Computed values

Pd2CaSr7O12 in #155 / r2SCAN (remark: signs depend on the cell's orientation) / electronic contribution to the electro-optic coefficient r11: -0.12 pm/V / electronic contribution to the electro-optic coefficient r41: 0.00 pm/V